Simulation summary

## KIrF6 (space group R-3m)
r2SCAN+SOC results
remark: another spin order may be lower
net magnetisation per formula unit: 1.83 μB

## Zr3FeN (space group No. 63)
r²SCAN results
net magnetisation per formula unit: 0.00 μB